compound  space group  case  method  formation energy [eV per atom]
Sn3S5Se  P31m  sheet, 1 layer  rVV10  -0.37